crystal, symmetry, system, functional, remark, result
rock-salt BaO, Fm-3m, -, DFT-HSE06, -, volume per atom 21 Å³/atom
Pb(HF2)F3, C2/c, -, r2SCAN+rVV10, -, average Bader charge of Pb 2.51 e; average Bader charge of H 0.74 e; average Bader charge of F -0.65 e
Ca2PdPt3Si4, P-4m2, -, DFT-r2SCAN, -, G 42.4 GPa; Young's modulus of elasticity 115 GPa; Poisson ratio 0.36; volumetric mass density 8.45 g/cm3; bulk modulus 134 GPa; universal anisotropy index A^U 1.1
C₁₅H₁₂ClFN₂O₅, "P1̄, no. 2", -, r2SCAN+rVV10, -, electron effective mass m_n* (density of states) 9.6 mₑ; effective density of states for electrons at T = 300 K 7.4e+20 per cm³; energy separation to the next conduction band 0.08 eV; hole effective mass 31 mₑ; hole DOS mass m_dh 11 mₑ; 300 K effective density of valence-band states N_V 9.2e+20 per cm³
MoFe4Rh, F-43m, -, DFT-r2SCAN, -, C11 251 GPa; C12 163 GPa; C44 113 GPa
Gd2S3-type Y2O3, Pnma, interstitial O, DFT-HSE06, further charges may be stable, E(0/2-) - E_VBM 1.69 eV; E_CBM - E(0/2-) 2.59 eV
magnesium cadmium oxide MgCdO₂, "R3̄m, no. 166", "(101̄7) face, terminated by half a plane of Cd over O, from the bulk band edges", DFT-HSE06, -, surface electron affinity χ 2.5 eV
intermetallic PrRhIn, "P6̄2m, no. 189", -, DFT-r2SCAN, -, incompressibility 96 GPa